Simulation summary

Formula, Space group, Method, "Electrons per atom (filled shells, Ce 5d)", "Electrons per atom (filled shells, Ce 4f)", "Band centre from the valence band top (filled shells, Ce 4f) [eV]", "Electrons per atom (filled shells, S 3p)", "Band centre from the valence band top (filled shells, S 3p) [eV]"
FrCeS2, "R-3m, no. 166", r2SCAN+rVV10, 1.7, 1.2, -0.31, 4.9, -2.97